First-principles data

According to r²SCAN, Pd16Ta5Ti7 [P4mm, no. 99] has a magnetization M of 0.00 μB/atom.